Q: What does r²SCAN give for RbK3Mg2Sn2 (Pm)?
A: The me* along b is 0.23 m0, the electron effective mass at 3° from [10−1] is 0.57 m0 and the electron effective mass at 4° from [101] is 1.1 m0.

Q: What does HSE06 give for CuAu-ordered Ga2AsP?
A: The ε∞ is 9.75, the refr. index is 3.12, the double refraction is 0.004, the sub-bandgap reflectance is 0.265 and the electronic polarizability is 15.3 Å³ per formula unit.

Q: What does r2SCAN+rVV10 with HSE06 band edges give for the hexagonal Hf(0001)/hexagonal Al4SiC4(10-10) contact (remark: this method failed a lab check: a barrier's change between two metals on one substrate)?
A: The n-type Schottky barrier is 0.76 eV and the p-type Schottky barrier is 1.18 eV.

Q: What does r2SCAN+rVV10 with HSE06 band edges give for Rh vacancy in RhSF (P3m1) (in the growth that favours it most)?
A: The ΔEf(q = -1) with the Fermi energy at the VBM is 3.04 eV, the ΔEf(q = -2) with the Fermi energy at the VBM is 4.99 eV and the ΔEf(q = -3) with the Fermi energy at the VBM is 7.17 eV.